Calculated properties

Task: estimate the LDA result for lithium magnesium nitride (LiMgN) (space group #216).
Answer: average volume per atom 9.8 Å³ per atom

Q: What does MACE-MPA-0 (machine-learned potential) give for PtAl7 (space group #47) (remark: without LO-TO splitting)?
A: The highest Γ-point phonon frequency is 321 cm-1.

Q: What does r2SCAN give for MnIr2 (space group #123)?
A: The volumetric mass density is 17.60 g cm⁻³, the energy above the lowest-energy combination of other phases is 22 meV/atom, the cohesive energy is 6.13 eV/atom and the electronic density of states at the Fermi level N(E_F) is 0.66 per eV per atom.

Task: estimate the r2SCAN result for β-cristobalite silica (space group #122) (+1% uniaxial deformation along [001]).
Answer: electron band mass 0.54 m₀
Experimentally, SiO2 (amorphous) has an electron mass of 0.5 m_e (film, tunnelling effective mass, thermally grown thin oxide, Fowler-Nordheim tunnelling).